## HgBeSe2 (I-42d)
r2SCAN meta-GGA results
specific heat at 300 K: 0.245 J/(g K)

## Zn4TeSe3 (P-43m)
r²SCAN+rVV10 results
specific heat at 300 K: 0.305 J/(g K)

## PbSnTe2 (R3m)
r²SCAN+rVV10 results
specific heat at 300 K: 0.171 J/(g K)